Computed values

Crystal  Space group  System  Theory  Monoisotopic lattice thermal conductivity [W/m-K]  Lattice thermal conductivity at a grain size of 100 nm [W/m-K]  Heat capacity at constant volume (Cv) [MJ/(m³ K)]
rhombohedral Na₄OsH₆  R3̄c, #167  absolute temperature 300 K  DFT-r2SCAN  3.1  2.4  1.99